First-principles data

formula & space group & theory & result \\
\hline
Mg$_{13}$Sc$_3$ & Amm2 & r²SCAN & elastic constant (C44) 39.6 GPa; elastic constant (C55) 15.0 GPa; elastic constant (C66) 42.5 GPa \\
Mg$_3$P$_4$Rh$_7$ & C2/m & r²SCAN & elastic constant (C46) 5.8 GPa \\
AgMnPdO4 & Imma & r2SCAN+U & elastic constant (C11) 192 GPa; elastic constant (C12) 101 GPa; elastic constant (C13) 120 GPa; elastic constant (C22) 234 GPa; elastic constant (C23) 140 GPa; elastic constant (C33) 200 GPa \\
Al$_6$NiSi$_4$Y$_2$ & R$\bar{3}$m & r²SCAN & elastic constant (C11) 178 GPa; elastic constant (C12) 57.5 GPa; elastic constant (C13) 47.8 GPa; elastic constant (C33) 159 GPa; elastic constant (C44) 58.1 GPa; elastic constant (C14) 11.4 GPa \\
Au$_4$Er & I4/m & r²SCAN & elastic constant (C16) -6.2 GPa \\
Ga$_3$NbTi$_2$ & Cmmm & r²SCAN & elastic constant (C44) 119 GPa; elastic constant (C55) 117 GPa; elastic constant (C66) 94.5 GPa \\
AuS$_4$V$_2$ & Imm2 & r²SCAN & elastic constant (C11) 130 GPa; elastic constant (C12) 20.7 GPa; elastic constant (C13) 18.2 GPa; elastic constant (C22) 187 GPa; elastic constant (C23) 16.1 GPa; elastic constant (C33) 114 GPa \\
HfRuPtGa & I-4m2 & r²SCAN & elastic constant (C11) 281 GPa; elastic constant (C12) 184 GPa; elastic constant (C13) 165 GPa; elastic constant (C33) 311 GPa; elastic constant (C44) 92.2 GPa; elastic constant (C66) 147 GPa \\